DFT results

According to TASK, orthorhombic Sr₄AlGa₃O₁₀ (space group No. 42) has a conduction-band effective mass of 0.33 m_0.

According to r2SCAN+U, orthorhombic CaV₂O₅ (space group No. 59) has a conduction-band effective mass of 4.00 m_0.